DFT results

GW (G0W0 from PBEsol) gives Fe2AlSi (space group P4/mmm) (-2.4% biaxial strain in the (100) plane) a computed VBM–CBM gap of 0.00 eV.
r2SCAN+rVV10 gives Cs2InSb (space group Amm2, No. 38) a splitting of the top two valence bands of 0.63 eV.
HSE06 hybrid DFT gives Ba4PdPt3Te4 (space group C2) a volume of 29.1 A^3/atom.
an estimate of Ce³⁺'s light (r2SCAN+U ΔSCF and a learned potential's force constants, scaled to measurement) gives Cs3Sr2H7 (space group I4/mmm, No. 139) an estimated Ce³⁺ 5d→4f emission energy of 2.10 eV.
r2SCAN+rVV10 predicts that TmOI (space group P4/nmm) (at 300 K) has a frequency at 50% cumulative lattice thermal conductivity for 100 nm grains of 74 cm-1 and a frequency at 90% cumulative lattice thermal conductivity for 100 nm grains of 432 cm-1.
GGA-PBEsol gives In5Ga2PSb6 (space group R3m) (+2% biaxial strain in the (0001) plane, other dimensions held) a computed VBM–CBM gap of 0.00 eV.
r2SCAN meta-GGA gives Cu2MgGeTe4 (space group I-42m) a lowest Γ-point phonon frequency excluding acoustic modes (imaginary reported as negative) of 49.77 cm-1, an orientation-averaged phonon thermal conductivity at 300 K of 6.543 W/mK, a lattice thermal conductivity perpendicular to the c axis at 300 K of 6.910 W/mK, a c-axis lattice thermal conductivity at 300 K of 5.808 W/mK and a mean κ_lat of the monoisotopic crystal at T = 300 K of 6.681 W/mK.
r2SCAN meta-GGA gives Pd5CdP (space group P4/mmm, No. 123) a bare conduction-electron plasma energy Ep of 4.58 eV, a smallest principal value of unscreened ħω_p of 4.46 eV, a Q_LSP (−ε′/ε″) at 633 nm of 0.22, an αs (opaque sample) of 39 %, a daylight transmission at 10 nm thickness of 22 % and a bandwidth of hyperbolic dispersion of 0.00 eV.
r2SCAN+rVV10 gives Ag2Br2Cl (space group C2/m, No. 12) a B0 of 30 GPa.
r2SCAN meta-GGA gives Ni5SnSi (space group P4/mmm, No. 123) a real relative permittivity (n² − k²) at 633 nm of -10 and an optical dielectric constant (imaginary part, 633 nm) of 17.
r2SCAN meta-GGA gives Hf4GeC2Bi (space group P-6m2, No. 187) a Ge-site Vzz of -19.5 ×10²¹ V/m², an asymmetry parameter η of the Ge EFG tensor of 0.00, an absolute value of eQV_zz/h at the germanium nucleus of 92.3 MHz, a highest Ge NQR frequency of 15.4 MHz, a C-site Vzz of 0.16 ×10²¹ V/m² and an asymmetry parameter η of the C EFG tensor of 0.00.
r2SCAN+rVV10 with HSE06 band edges predicts that Cd on Zn's site in CdZnSe2 (space group Cm) (site 2a at 0.75 0 0.24, in the growth that favours it most) has a defect formation enthalpy with the Fermi energy at midgap of 0.05 eV.
r2SCAN meta-GGA predicts that Fe4GaPb (space group Amm2, No. 38) has a maximum local magnetic moment of 2.79 μB, a saturation magnetisation μ_0M_s of 1.22 T, an abs((N_↑ − N_↓)/(N_↑ + N_↓)) at EF of 31 % and a lowest energy among non-FM spin configurations, referenced to FM of 9 meV per magnetic atom.
r2SCAN meta-GGA predicts that Cu2ZrGe (space group Cmcm, No. 63) has an absorptive part of the interband relative permittivity at 3 eV of 15 and an absorptive part of the interband relative permittivity at 5 eV of 10.
r2SCAN+rVV10 gives a-Al0.52Si0.35Ta0.13O1.8 (remark: a learned potential made the glass) a harmonic cV at 500 K of 0.751 J/(g K) and a harmonic cV at 600 K of 0.793 J/(g K).
r2SCAN meta-GGA gives ZnIr2Se4 (space group Fd-3m) a volume of 20.7 A^3/atom.
r2SCAN+rVV10 predicts that Y2Se5 (space group Cmcm) has a real relative permittivity (n² − k²) at 633 nm of -3.8 and an optical dielectric constant (imaginary part, 633 nm) of 2.1.
GGA-PBEsol gives Ni2In-type MnFeGe (space group P63/mmc) a magnetic moment of 0.90 μB/atom.
r2SCAN meta-GGA predicts that MgPtAl (space group Pnma) has a bandwidth of hyperbolic dispersion of 0.00 eV and an interband ε2 averaged over 800–2500 nm of 42.
r2SCAN meta-GGA predicts that Ti3CuAl3Ge2 (space group P-62m, No. 189) has a volume of 15.2 A^3/atom.
r2SCAN meta-GGA predicts that Y3NiGa3Ge2 (space group P-62m, No. 189) has a bare conduction-electron plasma energy Ep of 3.46 eV, a smallest principal value of unscreened ħω_p of 3.41 eV, a lowest plasmon energy of 14.95 eV, an αs (opaque sample) of 47 %, a daylight transmission at 10 nm thickness of 20 % and a bandwidth of hyperbolic dispersion of 0.00 eV.
r2SCAN meta-GGA gives Ba2Cu2Cd2S5 (space group C2/m, No. 12) an effective LO phonon energy ħω_LO of 25 meV.
r2SCAN meta-GGA gives BaBiO3 (space group Pm-3m) a R at λ = 450 nm of 12 %, a R at λ = 550 nm of 5 %, a R at λ = 633 nm of 0.0 % and a R at λ = 650 nm of 2 %.
r2SCAN+rVV10 predicts that PtS2O6F2 (space group P-3) has a DOS effective mass md* of the conduction band of 23 m_e, a Nc at 300 K of 2.8e+21 per cm³, an energy separation to the next conduction band of the same spin of 0.00 eV, a separation between the spin-up and spin-down conduction band minima of 1.42 eV, a mh of 4.0 m_e and a hole DOS effective mass of 6.8 m_e.
r2SCAN meta-GGA gives YHf2In4 (space group I4/mmm, No. 139) a reflection dip wavelength λ_dip of 740 nm and a reflectivity at the dip wavelength of 46 %.
r2SCAN meta-GGA predicts that NaLiTiS3 (space group P21/m, No. 11) has a formation energy relative to the convex hull of 17 meV per atom, a cohesive energy of 4.21 eV per atom and a calculated density of 2.62 g cm⁻³.
r2SCAN meta-GGA predicts that ScNiRh (space group Imma, No. 74) has an absolute value of eQV_zz/h at the nickel nucleus of 8.88 MHz, a highest Ni NQR frequency of 4.53 MHz, a Rh-site Vzz of -8.45 ×10²¹ V/m² and an asymmetry parameter η of the Rh EFG tensor of 0.39.
r2SCAN+rVV10 predicts that InGa2Te3 (space group C2/m, No. 12) has a monolayer thickness excluding van der Waals radii of 5.77 Å, a layer-to-layer distance in the crystal of 7.76 Å and a shortest interlayer contact of 3.97 Å.
r2SCAN meta-GGA gives Se on As's site next to Si on Ga's site in zinc-blende GaAs (space group F-43m) a metastable (2+/1+) defect level above the top of the valence band of 0.87 eV and a metastable (1+/0) defect level above the top of the valence band of 0.87 eV.
GGA-PBEsol gives Co2PdSiO4 (space group Fmm2) (+3% biaxial strain in the (001) plane) a largest on-site spin moment of 2.269 μB, a strain energy Es of 7.064 meV per atom and a mean biaxial stress (tension positive) of 3.285 GPa.
PET-OMat-S (machine-learned potential) predicts that MgHfZnGa (space group Pmmm, No. 47) has a lowest Γ-point phonon frequency excluding acoustic modes (imaginary reported as negative) of 114.2 cm-1.
r2SCAN meta-GGA predicts that NbV2In (space group P4/mmm, No. 123) has a R at λ = 450 nm of 54 %, a R at λ = 550 nm of 54 %, a R at λ = 633 nm of 53 % and a R at λ = 650 nm of 53 %.